Calculated properties

Formula & Symmetry & Theory & Remark & Result \\
\hline
Ba4AgGa & P4/mmm & r2SCAN+rVV10 & - & net moment 0.00 μB/formula unit \\
Nb3RhH & No. 131 & r2SCAN+rVV10 & - & net moment per formula unit 0.00 μB \\
Ge2TeCl2 & P-3m1 & r2SCAN+rVV10 & - & total spin moment 0.00 μB/formula unit \\
Ni5SnSe2 & No. 139 & r2SCAN & the magnetic order is undecided & total magnetic moment 0.00 μB per formula unit \\
sodium hydrogen sulfide & No. 160 & r2SCAN & - & net magnetic moment per f.u. 0.00 μ_B \\
cesium oxotetrafluorovanadate(V) & No. 62 & r2SCAN & - & total spin moment 0.00 μB/formula unit \\
Cd2TeCl3 & No. 14 & r2SCAN+D4 & - & total spin moment 0.00 μB/formula unit \\
Zn7Ni8CrO16 & No. 12 & r2SCAN+U & - & total magnetic moment per formula unit 0.00 μB \\
Mn2ZnS3 & No. 15 & optB88-vdW & not the ground state & total spin moment 8.71 μB/formula unit \\
orthorhombic yttrium fluoride & - & r2SCAN & - & net magnetic moment 0.00 μB per formula unit \\
TiCr2Ir3 & No. 123 & r2SCAN & the magnetic order is undecided & magnetic moment per formula unit 0.93 μB \\
VPd9Au2 & No. 123 & r2SCAN & - & total magnetic moment per formula unit 0.00 μB \\
ZrSeCl3 & No. 13 & r2SCAN+D4 & - & magnetic moment per formula unit 0.00 μB \\
Bi4GeTe7 & No. 164 & r2SCAN+D4 & - & magnetic moment 0.00 μB per formula unit \\
LiMgCd2BeInS6 & P2/m & r2SCAN+rVV10 & - & total spin moment 0.00 μB/formula unit \\
HfCrC2 & R-3m & PBEsol & another spin order may be lower & magnetic moment 1.44 μB per formula unit \\
MgGeBi2 & No. 166 & r2SCAN+rVV10 & - & net magnetic moment 0.00 μB/formula unit \\
RuPtO4 & No. 65 & PBEsol & - & magnetic moment per formula unit 0.36 μB \\
Ni2Ge2O7 & No. 12 & r2SCAN & another spin order may be lower & total magnetic moment 2.00 μB per formula unit \\
Li2ZrTeO6 & No. 146 & r2SCAN & - & net magnetic moment per f.u. 0.00 μ_B \\
CsHgSbSe3 & No. 14 & r2SCAN+rVV10 & - & total spin moment per formula unit 0.00 μB \\
Fe3Ni2 & No. 139 & PBEsol & doubtful & magnetic moment 9.18 μB per formula unit \\
Y3Co7Ni2 & No. 166 & PBEsol & - & magnetic moment per formula unit 7.60 μB \\
BaCrAs & P4/nmm & r2SCAN+rVV10 & - & magnetic moment per formula unit 0.00 μB \\
MgTa4C5 & No. 139 & r2SCAN & - & net magnetic moment 0.00 μB per formula unit \\
FeIr7 & Fm-3m & r2SCAN & - & magnetic moment 0.00 μB/formula unit \\
SrPu2S4 & Cmcm & r2SCAN+rVV10 & - & magnetic moment 0.00 μB/formula unit \\
skippenite (Bi2TeSe2) & - & vdW-DF-cx & - & total magnetic moment per formula unit 0.00 μB \\
TiAl & Fd-3m & r2SCAN+SOC & another spin order may be lower & total spin moment 1.42 μB/formula unit \\
anti-ThCr2Si2-type La2BiO2 & - & r2SCAN & - & net magnetic moment 0.00 μB per formula unit \\
BaPd3 & No. 221 & PBE & - & net moment per formula unit 0.00 μB \\
Cu2B6S3 & No. 98 & r2SCANh & - & magnetic moment per formula unit 0.00 μB \\